Computed values

crystal & symmetry & method & formation energy [eV/atom] \\
\hline
monoclinic cesium zinc arsenide CsZnAs & C2/m & PET-MAD-S 1.6+D3(BJ) (machine-learned potential) & -0.5 \\